## Ba$_4$PtPd (#12)
optB88-vdW results
unit cell volume: 540.2 Å³
number of formula units Z: 2

## Pt$_2$Al (#62)
MEAM (force field) results
unit cell volume (Z = 4): 173.7 Å³
volume per atom: 14.48 Å³

## SrSc$_2$ZrO$_6$ (#155)
MACE-MPA-0 (machine-learned potential) results
unit cell volume (hexagonal axes, 30 atoms): 389.1 Å³

## Sn4SSeTe2 (R-3m)
r²SCAN results
unit cell volume (hexagonal axes, 24 atoms): 693.7 Å³

## PdSi2 (Fm-3m)
LDA results
unit cell volume (12 atoms): 187.0 Å³

## CsCl-type IrGa
r²SCAN results
unit cell volume (Z = 1): 27.80 Å³
volume per atom: 13.90 Å³

## Hf6P3SeS5 (Cm)
rev-vdW-DF2 results
unit cell volume: 614.5 Å³
number of atoms in the cell: 30

## Li$_3$MoO$_3$F$_3$ (#146)
r2SCAN+D3(BJ)-ATM results
unit cell volume (hexagonal axes, 30 atoms): 301.1 Å³

## Zr$_8$Mo (#139)
GAM results
unit cell volume (Z = 2): 406.1 Å³

## PdCuSn$_8$ (#21)
MACE-MPA-0 (machine-learned potential) results
unit cell volume: 492.9 Å³
number of formula units Z: 2

## AlPSe$_3$ (#12)
r2SCAN+D3(BJ) results
unit cell volume (Z = 4): 512.4 Å³

## Rb$_4$GaI$_5$ (#79)
MACE-MPA-0 (machine-learned potential) results
unit cell volume (20 atoms): 994.5 Å³